DFT results

DFT-PBEsol predicts that Rb2N3I (P4/mbm) has a volume of the conventional unit cell (Z = 2) of 308.5 Å³.

DFT (LDA) predicts that N<sub>5</sub>Nb<sub>4</sub>Ta (R-3m) has a cell volume V (hexagonal axes) of 310.5 Å³ and a number of formula units Z of 3.

DFT-PBEsol gives Cd<sub>5</sub>HgO<sub>6</sub> (C2/m) a cell volume (24 atoms) of 314.8 Å³.

PET-OMat-S (machine-learned potential) gives CoFeO<sub>6</sub>Sc<sub>2</sub> (R3) a unit-cell volume (hexagonal axes, 30 atoms) of 322.1 Å³ and a volume per atom of 10.74 Å³.

r2SCAN+D3(BJ) predicts that SnV (Cmmm) has a unit cell volume of 232.7 Å³ and a number of formula units Z of 6.

OFR2 predicts that Mo<sub>3</sub>NiRh<sub>2</sub> (P-6m2) has a conventional cell volume of 83.70 Å³, a number of formula units Z of 1 and a volume per atom of 13.95 Å³.

r2SCAN+rVV10 gives Ca2MgSb2 (P-3m1) a unit-cell volume of 151.5 Å³ and a number of formula units Z of 1.

DFT-r2SCAN gives FeSc<sub>2</sub>SiSn (C2/m) a volume of the conventional unit cell of 372.4 Å³ and a number of atoms in the cell of 20.

DFT-r2SCAN gives Ru<sub>2</sub>SbY<sub>5</sub> (I4/mcm) a cell volume V of 805.1 Å³, a number of formula units Z of 4 and a volume per atom of 25.16 Å³.

DFT-r2SCAN predicts that Hf2VC3 (Immm) has a unit-cell volume of 136.0 Å³ and a number of atoms in the cell of 12.

DFT-PBEsol gives CoFe<sub>14</sub>Ni (I4/mmm) a conventional cell volume of 351.8 Å³ and a number of formula units Z of 2.

SCAN+rVV10 gives B<sub>4</sub>HfTi<sub>2</sub> (Immm) a volume of the conventional unit cell (Z = 2) of 143.3 Å³.

DFT-r2SCAN gives EuNi5In (R-3m) a unit-cell volume (hexagonal axes) of 607.7 Å³, a number of atoms in the cell of 42 and a volume per atom of 14.47 Å³.

SCAN predicts that Tl2Nb2O7 (Imma) has a cell volume V (44 atoms) of 599.7 Å³.

DFT-r2SCAN predicts that K<sub>3</sub>O<sub>4</sub>Ta (I-42m) has a unit cell volume of 346.9 Å³ and a number of atoms in the cell of 16.

DFT-PBE predicts that fcc Co has a cell volume V of 43.47 Å³ and a number of atoms in the cell of 4.

DFT-r2SCAN gives Cu3MnO5 (P2/m) a cell volume V of 182.9 Å³, a number of atoms in the cell of 18 and a volume per atom of 10.16 Å³.

DFT-r2SCAN predicts that CrPt2Zn (I4/mmm) has a cell volume V of 114.6 Å³ and a number of atoms in the cell of 8.

DFT-PBEsol predicts that O<sub>6</sub>PbSnSr<sub>2</sub> (Pmm2) has a unit cell volume (10 atoms) of 144.1 Å³ and a volume per atom of 14.41 Å³.

DFT-PBEsol predicts that Ir3Zn (P-6m2) has a unit-cell volume (4 atoms) of 55.69 Å³ and a volume per atom of 13.92 Å³.

DFT-PBEsol gives HgIn (R-3m) a unit-cell volume (hexagonal axes) of 146.5 Å³, a number of formula units Z of 3 and a volume per atom of 24.41 Å³.

DFT-PBE predicts that O<sub>6</sub>Sr<sub>2</sub>TiZr (I4/m) has a volume of the unit cell of 266.5 Å³, a number of formula units Z of 2 and a volume per atom of 13.32 Å³.

DFT-r2SCAN predicts that KBaSrO6At (F-43m) has a unit-cell volume (Z = 4) of 667.8 Å³.

DFT-HSE06 gives Ni3MnFe2O8 (Imma) a volume of the unit cell (Z = 4) of 569.0 Å³ and a volume per atom of 10.16 Å³.

DFT-PBEsol gives BaCu<sub>2</sub>GeSn (I4mm) a unit cell volume (Z = 2) of 212.0 Å³.

r2SCAN+U predicts that Cu<sub>2</sub>F<sub>8</sub>Ni (P2<sub>1</sub>) has a unit-cell volume (22 atoms) of 240.0 Å³.

DFT-r2SCAN gives NiPd2As2 (Ibam) a volume of the unit cell (Z = 4) of 307.0 Å³.

HSE06+D3 gives beta-InSe a unit cell volume of 242.0 Å³ and a number of atoms in the cell of 8.

MACE-MPA-0 (machine-learned potential) predicts that Ni2GaBi (Pmn21) has a cell volume V of 130.0 Å³ and a number of formula units Z of 2.

DFT-r2SCAN gives Ni<sub>3</sub>Pd<sub>2</sub>Sb<sub>6</sub> (P3m1) a unit-cell volume (Z = 1) of 217.2 Å³.

r2SCAN+rVV10 predicts that Br<sub>4</sub>I<sub>2</sub>Na<sub>3</sub>Sc (P2<sub>1</sub>/c) has a volume of the conventional unit cell of 603.8 Å³ and a number of atoms in the cell of 20.

OFR2 gives In<sub>2</sub>ZnZr (P4/mmm) a unit-cell volume of 78.27 Å³ and a number of formula units Z of 1.